Calculated properties

compound & symmetry & functional & result \\
\hline
Ca3Fe2C2H & I-4m2 & r2SCAN meta-GGA & shear modulus 36 GPa; Young's modulus 88 GPa \\
SrPdAgZn & R3m & r2SCAN meta-GGA & shear modulus 23.2 GPa; Young's modulus 60.8 GPa; Poisson ratio 0.31; density 6.65 g/cm³; hydrostatic bulk modulus 50.7 GPa; universal anisotropy index 0.57 \\
Pt3Bi4 & C2/m & r2SCAN meta-GGA & shear modulus 28.0 GPa; Young's modulus 75.4 GPa; Poisson ratio 0.35; density 13.5 g/cm³; hydrostatic bulk modulus 80.9 GPa; universal anisotropy index 0.46 \\
lithium iridate & P-1 & r2SCAN meta-GGA & shear modulus 70 GPa \\
CaPd4Ag & F-43m & r2SCAN meta-GGA & shear modulus 46.5 GPa; Young's modulus 124 GPa; Poisson ratio 0.33; density 9.01 g/cm³; hydrostatic bulk modulus 120 GPa; universal anisotropy index 0.23 \\
Ti4ZnC2 & Cmcm & r2SCAN meta-GGA & shear modulus 112 GPa; Young's modulus 278 GPa; Poisson ratio 0.23; density 5.15 g/cm³; hydrostatic bulk modulus 174 GPa; universal anisotropy index 0.30 \\
BaMgAg2Au & Imm2 & r2SCAN meta-GGA & shear modulus 14.6 GPa; Young's modulus 40.0 GPa; Poisson ratio 0.37; density 7.66 g/cm³; hydrostatic bulk modulus 50.0 GPa; universal anisotropy index 0.35 \\
Ta2WS6 & P63/mcm & GGA-PBEsol & shear modulus 31 GPa; Young's modulus 76 GPa \\